[DFT-r2SCAN] As2Ga4NP (space group I-42m, #121): cell volume V (16 atoms) = 299.8 Å³
[r²SCAN+D3] Lu5Sn3 (space group P63/mcm, #193): cell volume V = 411.5 Å³, number of atoms in the cell = 16
[r²SCAN+rVV10] O24S2Se4Sn3 (space group P-1, #2): cell volume V = 442.2 Å³, number of atoms in the cell = 33, volume per atom = 13.40 Å³
[SevenNet-l3i5+D3(BJ) (machine-learned potential)] Ge3O16Si5 (space group P1, #1): cell volume V = 293.7 Å³, number of formula units Z = 1
[r²SCAN+D3(BJ)] C26H16Se2 (space group P2/c, #13): cell volume V = 935.9 Å³, number of atoms in the cell = 88
[DFT-r2SCAN] Cu3NbO4 (space group I-42m, #121): cell volume V = 198.1 Å³, number of atoms in the cell = 16, volume per atom = 12.38 Å³
[rigid-ion Morse (force field)] Ba3O9SnZr2 (space group P4/mmm, #123): cell volume V = 218.2 Å³, number of formula units Z = 1, volume per atom = 14.55 Å³
[DFT-r2SCAN] MnFe2N (space group C2221): cell volume V (Z = 4) = 174.2 Å³
[r²SCAN+U] BaMn3O4 (space group C2/m, #12): cell volume V (Z = 4) = 502.7 Å³, volume per atom = 15.71 Å³
[DFT-HSE06] Cd2MgSn2Te5 (space group R-3m, #166): cell volume V (hexagonal axes) = 877.5 Å³, number of atoms in the cell = 30, volume per atom = 29.25 Å³
[r²SCAN+D4] BiTe2Tl (space group R-3m, #166): cell volume V (hexagonal axes) = 431.6 Å³, number of formula units Z = 3, volume per atom = 35.97 Å³
[DFT-r2SCAN] IrZn2 (space group Cmcm): cell volume V = 163.6 Å³, number of formula units Z = 4, volume per atom = 13.63 Å³
[MACE-MPA-0 (machine-learned potential)] BaMgSi (space group Pnma, #62): cell volume V = 337.4 Å³, number of atoms in the cell = 12
[r²SCAN+rVV10] BaO6TaV (space group P21, #4): cell volume V = 233.8 Å³, number of formula units Z = 2
[DFT (LDA)] CuPt-ordered InAs0.5Sb0.5 (space group R3m, #160): cell volume V (hexagonal axes) = 361.6 Å³, number of atoms in the cell = 12
[DFT-PBE] Ag9AuBiIn (space group P3m1, #156): cell volume V = 231.3 Å³, number of formula units Z = 1, volume per atom = 19.27 Å³
[DFT-r2SCAN] Ni9Sn2S2 (space group I-4m2): cell volume V = 335.7 Å³, number of atoms in the cell = 26, volume per atom = 12.91 Å³
[DFT-PBEsol] BGaTa (space group P21/m, #11) (remark: doubtful: it relaxed to a cell whose proportions differ from the given one's by over 8%): cell volume V (6 atoms) = 74.27 Å³
[DFT-PBEsol] ordered Sn0.5Ge0.25Si0.25O2 (space group I-4, #82): cell volume V = 242.1 Å³, number of atoms in the cell = 24
[DFT-PBEsol] CuHfP3Ti (space group Pmm2, #25): cell volume V (6 atoms) = 89.78 Å³, volume per atom = 14.96 Å³
[r²SCANh] S4Tl3V (space group I-43m, #217): cell volume V (16 atoms) = 437.4 Å³
[r²SCAN+rVV10] Rh3PbB2 (space group P6/mmm): cell volume V (6 atoms) = 79.92 Å³, volume per atom = 13.32 Å³
[MEAM (force field)] CrFe3 (space group R-3m, #166): cell volume V (hexagonal axes) = 141.5 Å³, number of atoms in the cell = 12, volume per atom = 11.79 Å³
[r²SCAN-L] CoGe (space group Pnma): cell volume V = 104.9 Å³, number of formula units Z = 4, volume per atom = 13.11 Å³